Ba3Mg4Sn4 in Immm | DFT (r2SCAN) | reflectance at 450 nm 60 % | reflectance at 550 nm 58 % | reflectance at 633 nm 53 % | reflectance at 650 nm 52 %
Cd6SSe3Te2 in P3m1 | PET-OMAD-S (machine-learned potential) | B_0 63 GPa